Computed values

With DFT (r2SCAN), we obtain for SrZnSn [P6_3/mmc] a unit cell volume (6 atoms) of 169.3 Å³.
With rev-vdW-DF2, we obtain for Ba3Sr3SnPb2Ge3 [C2] a volume of the conventional unit cell of 864.3 Å³ and a number of formula units Z of 2.
Calculations on Sc3Ir2Zn [Cmmm] with DFT (r2SCAN) yield a volume of the conventional unit cell of 204.7 Å³ and a number of formula units Z of 2.
Calculations on CsRbSiBrI5 [Imm2] with SevenNet-0 (machine-learned potential) yield a unit-cell volume of 760.4 Å³ and a number of formula units Z of 2.
Calculations on Pb3S2Se [Immm] with DFT (PBEsol) yield a unit cell volume (Z = 2) of 319.1 Å³.
Calculations on AuAgPb4 [P4/mmm] with DFT (r2SCAN) yield a cell volume (6 atoms) of 169.5 Å³ and a volume per atom of 28.25 Å³.
With DFT (r2SCAN), we obtain for FeNi2Ge2 [Cm] a unit cell volume of 266.6 Å³ and a number of atoms in the cell of 20.
With r2SCAN+rVV10, we obtain for Ti5Cu3 [P4/mmm] a conventional cell volume of 118.9 Å³ and a number of atoms in the cell of 8.
With SevenNet-0 (machine-learned potential), we obtain for Au3AgIn3Bi2 [C222_1] a unit-cell volume of 943.6 Å³ and a number of formula units Z of 4.
Calculations on Y4GaN5 [P2/m] with DFT (r2SCAN) yield a cell volume V of 284.8 Å³ and a number of atoms in the cell of 20.
With r2SCANh, we obtain for ordered ZnS0.5Se0.5 [I-42d] a cell volume of 336.9 Å³, a number of atoms in the cell of 16 and a volume per atom of 21.06 Å³.
With MACE-MPA-0+D3(BJ) (machine-learned potential), we obtain for ReSeTe [P-1] a cell volume of 268.4 Å³, a number of atoms in the cell of 12 and a volume per atom of 22.37 Å³.
With PET-OMat-S (machine-learned potential), we obtain for TaCo5Cu2 [I4/mmm] (remark: doubtful: it relaxed to a cell whose proportions differ from the given one's by over 8%) a volume of the unit cell of 188.8 Å³, a number of formula units Z of 2 and a volume per atom of 11.80 Å³.
With DFT (PBEsol), we obtain for B2 HfCo (remark: not the ground state) a unit cell volume (Z = 1) of 30.02 Å³ and a volume per atom of 15.01 Å³.
Calculations on Ti3Cu2 [I4/mmm] with SevenNet-0 (machine-learned potential) yield a cell volume of 151.2 Å³, a number of formula units Z of 2 and a volume per atom of 15.12 Å³.
With MACE-MPA-0 (machine-learned potential), we obtain for Zr3Ti3Ir2 [R32] a cell volume (hexagonal axes) of 434.1 Å³ and a number of formula units Z of 3.
With vdW-DF, we obtain for NaSr2LaSe4 [P2/m] a volume of the conventional unit cell of 250.5 Å³, a number of formula units Z of 1 and a volume per atom of 31.31 Å³.
Calculations on Zr30BeIn4CBi18 [P-31m] with DFT (r2SCAN) yield a unit cell volume of 1222 Å³ and a number of atoms in the cell of 54.
With BLYP, we obtain for Cr5B3 [I4/mcm] a unit cell volume (Z = 4) of 303.4 Å³ and a volume per atom of 9.480 Å³.
Calculations on EuB6 [Pm-3m] with r2SCAN+D3 yield a unit cell volume of 70.77 Å³ and a number of atoms in the cell of 7.
With DFT (PBEsol), we obtain for RbKSr6 [P-6m2] a unit-cell volume of 455.7 Å³ and a number of formula units Z of 1.
Calculations on NaTl [P6_3/mmc] with optB86b-vdW yield a unit cell volume of 241.0 Å³, a number of atoms in the cell of 8 and a volume per atom of 30.13 Å³.
Calculations on ZnTe [P6_222] with PBE+D3(BJ) yield a volume of the conventional unit cell (Z = 3) of 150.9 Å³.
With MACE-MPA-0 (machine-learned potential), we obtain for HfZr3O8 [P-4m2] a cell volume V of 139.8 Å³ and a number of formula units Z of 1.